DFT results

Q: What does rVV10 give for Rb₂NaAgTiSe₄ (C222)?
A: The conventional cell volume is 563.8 Å³ and the number of formula units Z is 2.

Task: estimate the r2SCAN meta-GGA result for MgCdNiO₄ (Imma).
Answer: conventional cell volume (28 atoms) 309.7 Å³ and volume per atom 11.06 Å³

Q: What does r2SCAN meta-GGA give for MgRuAs (Pnma)?
A: The conventional cell volume (Z = 4) is 193.2 Å³.

Task: estimate the MACE-MPA-0 (machine-learned potential) result for WHfTiO6 (P1).
Answer: conventional cell volume (9 atoms) 199.4 Å³